Computed values

- Ru4Ga3B2 [P4/mmm]: r²SCAN energy above the ground-state hull 66 meV per atom, cohesive energy of the solid 5.44 eV atom⁻¹, DOS(E_F) 0.26 per eV per atom, band value of the electronic specific heat coefficient 5.49 mJ/(mol K²), mass per unit volume 9.88 g/cm^3
- Ni4InSi [Pmc2_1]: r²SCAN energy above the ground-state hull 108 meV per atom, cohesive energy of the solid 4.54 eV atom⁻¹, DOS(E_F) 0.32 per eV per atom, band value of the electronic specific heat coefficient 4.56 mJ/(mol K²), mass per unit volume 8.57 g/cm^3
- InSbTe2 [P4/mmm]: r2SCAN+rVV10 energy above the ground-state hull 86 meV per atom, cohesive energy of the solid 2.82 eV atom⁻¹, DOS(E_F) 0.33 per eV per atom, band value of the electronic specific heat coefficient 3.16 mJ/(mol K²), mass per unit volume 6.72 g/cm^3, formation energy with SOC -0.199 eV atom⁻¹
- LaAu5Si2 [Immm]: r²SCAN energy above the ground-state hull 34 meV per atom, cohesive energy of the solid 4.23 eV atom⁻¹, DOS(E_F) 0.31 per eV per atom, band value of the electronic specific heat coefficient 5.92 mJ/(mol K²), mass per unit volume 12.63 g/cm^3, formation energy with SOC -0.450 eV atom⁻¹
- LaIrPdSn2 [P4/nmm]: r²SCAN energy above the ground-state hull 0.0 meV per atom, cohesive energy of the solid 5.13 eV atom⁻¹, DOS(E_F) 0.57 per eV per atom, band value of the electronic specific heat coefficient 6.70 mJ/(mol K²), mass per unit volume 9.99 g/cm^3, formation energy with SOC -0.784 eV atom⁻¹
- LaY2Te3 [Immm]: r2SCAN+rVV10 energy above the ground-state hull 31 meV per atom, cohesive energy of the solid 5.04 eV atom⁻¹, DOS(E_F) 0.60 per eV per atom, band value of the electronic specific heat coefficient 8.58 mJ/(mol K²), mass per unit volume 6.34 g/cm^3, formation energy with SOC -1.627 eV atom⁻¹
- Th3NH5 [C2/c]: r²SCAN energy above the ground-state hull 9 meV per atom, cohesive energy of the solid 4.66 eV atom⁻¹, DOS(E_F) 0.27 per eV per atom, band value of the electronic specific heat coefficient 5.85 mJ/(mol K²), mass per unit volume 9.27 g/cm^3, formation energy with SOC -0.855 eV atom⁻¹
- TiNb4Mo5 [P4/mmm]: r²SCAN energy above the ground-state hull 26 meV per atom, cohesive energy of the solid 5.96 eV atom⁻¹, DOS(E_F) 0.79 per eV per atom, band value of the electronic specific heat coefficient 18.7 mJ/(mol K²), mass per unit volume 9.07 g/cm^3